- InPd2SbZr2 [I-42d]: r2SCAN S_vib(50 K) 18.6 J/(mol K), S_vib(100 K) 70.2 J/(mol K), S_vib(200 K) 154.2 J/(mol K), S_vib(298 K) 210.0 J/(mol K), S_vib(600 K) 312.0 J/(mol K), S_vib(1000 K) 388.2 J/(mol K)
- Ba4CoO12Re2 [R-3m]: r2SCAN+U S_vib(50 K) 42 J/(mol K), S_vib(100 K) 139 J/(mol K), S_vib(200 K) 315 J/(mol K), S_vib(298 K) 454 J/(mol K), S_vib(600 K) 745 J/(mol K), S_vib(1000 K) 977 J/(mol K)